First-principles data

Crystal; Space group; Functional; Remark; Total magnetic moment [μB per formula unit]
monoclinic Cs₂CdCl₄; No. 12; PBE; -; 0.00
monoclinic Y₂Sc₃Rh₂; No. 12; r2SCAN; the magnetic order is undecided; 0.88
TaZrCrRu; P4mm; rev-vdW-DF2; another spin order may be lower; 0.55
La2Cu2O5; C2/c; r2SCAN+U; -; 0.00
hexagonal Tl₄Au₆Se₅; No. 190; r2SCANh; -; 0.00
Ca3Mg4In4; Immm; r2SCAN; -; 0.00
Ti2SiN4; P21/c; r2SCAN; -; 0.00
orthorhombic Ca₂AuZn₅; No. 63; r2SCAN; -; 0.00
Cu2Cr3TaS8; R-3m; PBEsol; not the ground state; 8.32
monoclinic LaNiO₃; No. 12; r2SCAN+rVV10; -; 1.0
triclinic KH₃PO₄F; No. 1; r2SCAN+rVV10; -; 0.00
cubic Ca₂SiS₄; No. 227; r2SCAN; -; 0.00
orthorhombic YCoAl; No. 62; PBEsol; -; 0.00
sigma-Ni₂P₂O₇; -; HISS; not the ground state; 4.00
monoclinic Sc₂Te₃; No. 12; optB86b-vdW; -; 0.00
monoclinic BaSrTiF₆; No. 4; r2SCAN+U; -; 0.00
hexagonal PtWN₂; No. 187; r2SCAN; -; 0.00
RhGaGe; F-43m; PBEsol; -; 0.00
ThPd; Pnma; r2SCAN; -; 0.00
CoNiO3; R-3; PBE+U; -; 3.0
cubic TaNi₇; No. 225; r2SCAN; "doubtful; another spin order may be lower"; 2.32
triclinic Li₆Pu₂O₇; No. 2; r2SCAN+U; -; 0.00
chalcopyrite AgGaSe2; I-42d; r2SCAN+D4; -; 0.00
orthorhombic CrWTiHf₂N₅; No. 44; PBEsol; another spin order may be lower; 1.79